First-principles data

(010)-oriented NiSi contact on (001)-oriented silicon, with selenium substituted for silicon at the interface, 1.69×10¹⁴ atoms/cm² by hybrid DFT (HSE06) (remark: a lone dopant may differ; an idealized interface; the same calculation in r2SCAN failed its lab check) => n-type Schottky barrier Φ_Bn 0.41 eV, Schottky barrier height to p-type material, φ_Bp 0.74 eV
Pnma ZrPtGe(001) on P42/mnm TiO2(110) by r2SCAN+rVV10 with HSE06 band edges (remark: this method failed a lab check: a barrier's change between two metals on one substrate) => Φ_Bn 0.424 eV, Φ_Bp 2.95 eV
tetragonal TeO2(101) with a pyrite-type PdSb2(100) overlayer by r2SCAN+rVV10 with HSE06 band edges (remark: this method failed a lab check: a barrier's change between two metals on one substrate) => Φ_Bn 1.56 eV, Φ_Bp 2.56 eV
film of C49-TiSi2 on Si(110), with segregated Hf by r2SCAN with HSE06 band edges (remark: this method failed its lab check) => Φ_Bn 0.40 eV, Φ_Bp 0.72 eV
film of ZrSi2 on Si(001), with segregated Al by r2SCAN with HSE06 band edges (remark: this method failed its lab check) => Φ_Bn 0.51 eV, Φ_Bp 0.61 eV
CoSi2 on Ge(111) by r2SCAN with HSE06 band edges => Φ_Bn 0.706 eV, Φ_Bp -0.0534 eV
amorphous Mg2Y2O5/InGaAs2 by r2SCAN with hybrid band edges (remark: a learned potential made the glass; this method failed its lab check) => ΔE_c (barrier for electrons) 2.428 eV, ΔE_v (barrier for holes) 2.721 eV
amorphous Al0.6Sr0.4O1.3/InAs by r2SCAN with hybrid band edges (remark: a learned potential made the glass; this method failed its lab check) => ΔE_c (barrier for electrons) 3.319 eV, ΔE_v (barrier for holes) 2.602 eV
Co(10-10)/MoSi2N4 monolayer by r2SCAN+rVV10 with HSE06 band edges (remark: this method failed a lab check: a barrier's change between two contacts, against spectra) => Φ_Bn 0.0532 eV, Φ_Bp 2.32 eV
B-type pentoxide-structured Ta2O5(100)/Sr(111) interface by r2SCAN+rVV10 with HSE06 band edges => Φ_Bn 0.43 eV
orthorhombic AlInN2(010) [wurtzite (10-10)] with an orthorhombic IrSi(101) overlayer by r2SCAN+rVV10 with HSE06 band edges (remark: this method failed a lab check: a barrier's change between two metals on one substrate) => Φ_Bn 0.22 eV, Φ_Bp 2.29 eV
Au(110)/MoSe2 monolayer by r2SCAN+rVV10 with HSE06 band edges (remark: this method failed a lab check: a barrier's change between two contacts, against spectra) => Φ_Bn 0.570 eV, Φ_Bp 1.24 eV